Computed values

With r2SCAN+rVV10, we obtain for LiBr$_3$·2H$_2$O in P1 a volumetric mass density of 2.83 g cm⁻³.